First-principles data

| compound | space group | method | remark | result |
|---|---|---|---|---|
| Cu4Sn | R-3m, rhombohedral | RPA@r2SCAN | doubtful: it includes the strain energy of another functional's geometry | formation energy 0.25 eV/atom |
| FeV2 | P-3m1, trigonal | PBEsol | - | lowest optical phonon at the zone centre (negative if imaginary) 240.7 cm⁻¹ |